[r2SCAN] SnScCuS4 [Imma], at 300 kelvin: a-axis phonon thermal conductivity κ_ph = 4.6 W/m·K, phonon thermal conductivity along b = 4.9 W/m·K, c-axis lattice thermal conductivity = 4.4 W/m·K
[r2SCAN] In2AuBa6N [P21/c]: saturation magnetization = 0.058 T, spin polarization at E_F = -90 %
[r2SCAN] ZrGdB4 [P6/mmm], (10-12) slab: E_surf = 2.28 J/m^2
[r2SCAN+rVV10] cubic GaN(110)/BaSi2O5(100) interface: work of separation W_sep = 0.93 J/m^2, closest atomic contact across the interface = 2.02 Å, dipole-induced potential shift at the interface = 2.97 eV
[r2SCAN+U+rVV10] CoF2·2H2O [P-1]: cell volume per atom = 8.1 Å³/atom
[r2SCAN+rVV10] MgBeSn2As4 [I-4]: valence-band separation E_v1 − E_v2 = 0.00 eV
[MACE-MPA-0 (machine-learned potential)] AuPdSn [Imm2]: formation enthalpy = -0.23 eV/atom
[r2SCAN] AuLiGe2Cl6 [P1]: cell volume per atom = 28.1 Å³/atom
[r2SCAN] TaCrSi2 [Pbam]: cell volume per atom = 13.6 Å³/atom
[r2SCAN+rVV10] Fe2RaSe4 [I4/m], at 300 kelvin: phonon thermal conductivity = 1.3 W/m·K, monoisotopic lattice thermal conductivity = 1.4 W/m·K, lattice thermal conductivity at a grain size of 100 nm = 1.1 W/m·K, phononic thermal diffusivity = 0.88 mm²/s, constant-volume volumetric heat capacity ρc_v = 1.51 MJ/(m³ K), heat-capacity-weighted relative anharmonic linewidth (% of phonon frequency) = 3.1
[r2SCAN] B3PAsSb [Imm2]: directional harmonic mean hole mass ⟨1/m_h*⟩⁻¹ = 0.228 m0
[LDA] HfScN2 [R-3m] (remark: doubtful: it includes the strain energy of another functional's geometry): relative total energy (P4/mmm phase taken as zero) = 6.70 meV per atom
[r2SCAN+rVV10 and r2SCAN] In2TeSe [P-6m2]: wavenumber of the most intense infrared band = 168 1/cm, integrated intensity of the strongest infrared absorption band = 249 km/mol, total intensity of the IR-active modes = 471 km/mol, wavenumber of the highest-lying longitudinal polar phonon = 191 1/cm
[r2SCAN] Y2ZnGa2 [C2/m]: 4d orbital population per Y atom (occupied states) = 2.1, band center ε_4d − E_F of occupied Y states = -1.83 eV, 3d orbital population per Zn atom (occupied states) = 9.9, band center ε_3d − E_F of occupied Zn states = -7.40 eV, 4s orbital population per Ga atom (occupied states) = 1.2, band center ε_4s − E_F of occupied Ga states = -6.44 eV
[r2SCAN, Reuss's bound at 300 K] cubic BaSnO3 [Pm-3m]: bulk modulus (Reuss bound) at room temperature calculated with r²SCAN = 150.8 GPa [experiment: bulk modulus = 146 GPa (cubic, ceramic)]
[r2SCAN] Ag2Sr2TeSeF2 [P4mm]: main Raman peak position = 70 1/cm, percent area of the most intense Raman band = 34, scattering efficiency of the strongest Raman-active phonon = 410 ×10⁻⁹ per cm per sr, Raman efficiency (total) = 1200 ×10⁻⁹ per cm per sr, ⟨ε_∞⟩ = 5.40
[r2SCAN+rVV10] monolayer Bi2Se3 on graphite: unrelaxed work of separation W_sep = 0.280 J/m^2, work function Φ of the contact = 4.32 eV, change in vacuum level upon adsorption of the 2D material = 0.485 eV
[r2SCAN+U] PaFeF6 [Immm]: net magnetic moment μ = 0.62 μB per atom
[r2SCAN] Sn4RhLi [I4/mcm]: electric field gradient V_zz at Li = -0.15 ×10²¹ V/m², η of the EFG at Li = 0.00, Li quadrupolar coupling magnitude = 0.148 MHz, frequency of the uppermost Li NQR line = 0.074 MHz, electric field gradient V_zz at Rh = -1.85 ×10²¹ V/m², η of the EFG at Rh = 0.00
[HSE06] PdFe2RbCl8 [C2/m]: calculated band-gap energy = 1.54 eV
[SevenNet-0+D3(BJ) (machine-learned potential)] Bi3SbS3Te3 [Pm]: cell volume per atom = 29.0 Å³/atom
[HSE06] Al4Rh3Pt [Im-3m], in the unit cell of PtNi3Al4: density of states N(E) averaged over approximately E_F ± 0.2 eV = 0.355 states/eV per atom, single-crystal elastic constant C11 = 226.7 GPa, single-crystal elastic constant C12 = 314.6 GPa, single-crystal elastic constant C44 = 143.0 GPa
[r2SCAN] MgMn2Pd3 [Pmmm]: formation enthalpy = -0.58 eV/atom
[r2SCAN+SOC] BiSb3S6 [P21/m], conduction electrons (remark: The undoped crystal's own electrons and holes change the coefficient by 10 μV/K or more up to 10¹⁸ per cm³ at 900 K, and the second set's often at heavier doping and lower temperature too. Those values hang on the gap, and on giving electrons and holes the same relaxation time. r2SCAN usually makes a gap too narrow. HSE06 gives these bands a gap of 1.24 eV): Seebeck coefficient S at room temperature and doping concentration 1e+18 cm⁻³ = -429 uV/K, Seebeck coefficient S at room temperature and doping concentration 1e+19 cm⁻³ = -235 uV/K, Seebeck coefficient S at room temperature and doping concentration 1e+20 cm⁻³ = -76 uV/K
[r2SCAN] PdNi2Sc2 [P4/mbm]: maximum ρλ over the transport axes = 14.6 ×10⁻¹⁶ Ω m²
[HSE06] ZnMoZrHf [F-43m], (110) slab, t_film = 4.7 Å: electron work function = 4.08 eV
[r2SCAN+U shifted to the HSE06 gap] Ce2NBr3 [I41/a]: ordinary-ray index of refraction at a wavelength of 589 nm = 2.03, n (E ∥ c, λ = 589 nm) = 2.07
[r2SCAN+rVV10] AuSmBaTe3 [Cmcm] (remark: 4f levels left out): calculated smallest direct gap = 1.05 eV, calculated E_g (with SOC) = 0.61 eV, calculated E_g^dir (with SOC) = 0.86 eV
[r2SCAN+SOC] Al3CuSe5 [P1], p-type transport: peak relaxation-time-normalized power factor at room temperature = 11 ×10¹⁰ W/(m K² s), peak relaxation-time-normalized power factor at 600 K = 18 ×10¹⁰ W/(m K² s), peak relaxation-time-normalized power factor at 900 K = 20 ×10¹⁰ W/(m K² s)
[r2SCAN+rVV10] La4CaP5 [Immm]: maximum ρλ over the transport axes = 42.4 ×10⁻¹⁶ Ω m²
[r2SCAN] C15 Mg2Gd: 5d orbital population per Gd atom (occupied states) = 2.6, band center ε_5d − E_F of occupied Gd states = -0.98 eV, 4f orbital population per Gd atom (occupied states) = 7.0, band center ε_4f − E_F of occupied Gd states = -5.64 eV
[r2SCAN] Ir4Y2GeSi3 [P-4m2]: colour parameter L* = 76, color coordinate a* = 1, yellowness (b*) = 6, C*_ab = 6